Simulation summary

Crystal & Symmetry & Theory & Result \\
\hline
LiAgAl2Se4 & I-4 & MACE-MPA-0 (machine-learned potential) & unit cell volume 393.9 Å³; number of atoms in the cell 16 \\
RbLuSe4 & P4/nbm & r²SCAN+rVV10 & volume of the conventional unit cell 322.9 Å³; number of formula units Z 2; volume per atom 26.91 Å³ \\
Ti₆ZnTe₂ & P6̄2m, No. 189 & SCAN & cell volume V 159.0 Å³; number of atoms in the cell 9 \\
rock-salt ScN & Fm3̄m, No. 225 & DFT (LDA) & unit cell volume (Z = 4) 86.98 Å³ \\
Y₆TcBi₂ & P6̄2m, No. 189 & DFT-r2SCAN & volume of the conventional unit cell (9 atoms) 256.8 Å³; volume per atom 28.53 Å³ \\
Ge3C & P63mc & OFR2 & unit cell volume 136.2 Å³; number of atoms in the cell 8; volume per atom 17.02 Å³ \\
wurtzite GaAs & P63mc & SCAN+rVV10 & cell volume V 89.98 Å³; number of formula units Z 2; volume per atom 22.50 Å³ \\
NiAgIr₂ & P4mm, No. 99 & DFT-PBE & unit cell volume (4 atoms) 57.64 Å³ \\